Calculations on HfInSSe (R3m, #160) with r²SCAN yield a N(E) within ~0.2 eV of EF of 0.408 states/eV per atom, an average vF of 5.402 10⁵ m/s, an intraband plasma frequency ωp (isotropic average) of 3.726 eV, a ħω_p,ab of 4.436 eV, a c-axis Drude plasma frequency of 1.516 eV and a direction-averaged resistivity scaling figure of merit (ρ0λ) of 21.23 10⁻¹⁶ Ω m².
Calculations on Al3Co2Ni (C2/m, #12) with HSE06 yield a N(E) within ~0.2 eV of EF of 0.220 states/eV per atom, a Voigt–Reuss–Hill shear modulus of 99.17 GPa, a Hill Young's modulus EH of 249.8 GPa, a νH of 0.260, a polycrystalline longitudinal sound velocity of 7.091 km s⁻¹ and an aggregate shear-wave velocity VS of 4.040 km s⁻¹.